Crystal	Symmetry	Functional	Electrons outside the atoms per formula unit
Ca5Si2Sb	I4/mcm, No. 140	r2SCAN	0.33
Sc9Sn3C2	P-3m1, No. 164	r2SCAN	0.32
Ba2LaF6	Immm, No. 71	r2SCAN	0.24
ScZr5	Cmmm	r2SCAN	0.06
Y12Co6Ag	Im-3, No. 204	r2SCAN	1.44
Sc13Zr3	Amm2	r2SCAN	0.43
Ca6Sn2O	P-3m1, No. 164	r2SCAN	0.84
Mg14NbGa	Amm2, No. 38	r2SCAN	1.12
Ba3SrNi2	C2/m, No. 12	r2SCAN+rVV10	0.09
Sc6Al2C	Fm-3m	r2SCAN	0.71
Sc3HfCu2	P4mm	r2SCAN	0.26
Hf3ZrN2	C2/m	r2SCAN	0.33
ThZr2Sn	Cmcm, No. 63	r2SCAN	0.17
Ba2Sr3As3	P63/mcm, No. 193	r2SCAN+rVV10	0.33
Sr12Pd6Bi	Im-3, No. 204	r2SCAN	0.88